Formula & Space group & System & Method & Result \\
\hline
silver cadmium gallium sulfide (AgCd$_2$GaS$_4$) & I$\bar{4}$2m & T/K = 300 & DFT (r2SCAN) & lattice thermal conductivity (a) 2.3 W/(m K); lattice thermal conductivity (b) 2.3 W/(m K); lattice thermal conductivity (c) 2.2 W/(m K) \\
Nb-In compound Nb$_5$In & P4/mmm & (001) biaxial strain, ε = +2.4% & DFT (r2SCAN) & density of states within about 0.2 eV of the Fermi level 0.733 states/eV per atom; energy relative to the unstrained cell 16.74 meV/atom; mean in-plane stress, positive in tension 5.931 GPa \\
Zn3Mo2O9 & P21/m & N on O's site, site 2e at 0.34 0.25 0.74 & hybrid DFT (HSE06) & transition level above valence band (0/-1) 1.51 eV; transition level below conduction band (0/-1) 2.98 eV \\
ordered CdGe$_{0.5}$Si$_{0.5}$P$_2$ & I$\bar{4}$ & (Ge_Si + Si_Ge) defect complex, charge: 0 & DFT (r2SCAN) & energy to exchange two nearby atoms 0.03 eV \\